Calculated properties

When AcMnSe₃Tl (P2₁/m, No. 11) is calculated with r2SCAN+rVV10, the ΔE_hull is 75 meV per atom, the E_coh per atom is 4.31 eV atom⁻¹, the calculated density is 6.24 g/cm^3 and the energy of formation including the spin-orbit interaction is -1.326 eV atom⁻¹.

When BeCrRbS₃ (Cmcm, No. 63) is calculated with r2SCAN, the ΔE_hull is 0.0 meV per atom, the E_coh per atom is 4.06 eV atom⁻¹ and the calculated density is 3.27 g/cm^3.

We ran r2SCAN on BaO₆TeZr (P3̄1c, No. 163) and found that its ΔE_hull is 12 meV per atom, its E_coh per atom is 5.54 eV atom⁻¹, its calculated density is 5.15 g/cm^3 and its energy of formation including the spin-orbit interaction is -2.526 eV atom⁻¹.

When O₆PbSnW (P3̄1c, No. 163) is calculated with r2SCAN, the ΔE_hull is 108 meV per atom, the E_coh per atom is 5.36 eV atom⁻¹, the calculated density is 7.68 g/cm^3 and the energy of formation including the spin-orbit interaction is -1.856 eV atom⁻¹.